Compound  Space group  Theory  Free-carrier plasma energy without interband screening [eV]  Lowest plasmon frequency [eV]  Solar absorptance αs (opaque) [%]  Light transmittance τv of a 10 nm layer [%]  Average interband ε₂ between 800 and 2500 nm
InY3B  Pm-3m  DFT (r2SCAN)  2.90  12.99  53  40  19